Computed values

[GGA-PBEsol] SnSi₈C (space group #160), -0.8% uniaxial strain along [11-20]: volume = 19 Å³ per atom